First-principles data

[r2SCAN] barium zinc germanide (BaZnGe) (space group P63/mmc, #194): resistivity rise at 300 K = 0.35 % per K, resistivity at 77 K = 13 μΩ cm, current weighted mean free path at 300 K = 11 nm, Drude lifetime at 300 K = 21 fs, electronic thermal conductivity by Wiedemann Franz at 300 K = 11 W/(m K), plasma energy = 1.9 eV
[r2SCAN] TiGa2 (space group I41/amd): resistivity rise at 300 K = 0.38 % per K, resistivity at 77 K = 2.5 μΩ cm, resistivity of 8nm wire along best of three axes at 300 K = 37 μΩ cm, current weighted mean free path at 300 K = 10 nm, Drude lifetime at 300 K = 19 fs, electronic thermal conductivity by Wiedemann Franz at 300 K = 35 W/(m K)
[PBEsol+SOC] L12 LaTl3: resistivity rise at 300 K = 0.34 % per K, resistivity at 77 K = 8.7 μΩ cm, resistivity of 8nm wire along best of three axes at 300 K = 58 μΩ cm, current weighted mean free path at 300 K = 4.6 nm, Drude lifetime at 300 K = 6.0 fs, electronic thermal conductivity by Wiedemann Franz at 300 K = 19 W/(m K)
[r2SCAN] strontium rhodium arsenide (SrRh6As4) (space group P-6m2, #187): resistivity rise at 300 K = 0.36 % per K, resistivity at 77 K = 9.1 μΩ cm, resistivity of 8nm wire along best of three axes at 300 K = 75 μΩ cm, current weighted mean free path at 300 K = 3.8 nm, Drude lifetime at 300 K = 9.3 fs, electronic thermal conductivity by Wiedemann Franz at 300 K = 13 W/(m K)